Computed values

According to r2SCAN, monoclinic yttrium(III) oxide has a Frohlich mass (hole) of 2.8 m_e and a Frohlich mass (electron) of 1.2 m_e.